Calculated properties

## Ca6AsP2Br3 (space group C2/m)
r2SCAN+rVV10 results
energy offset between the first and second valence bands: 0.00 eV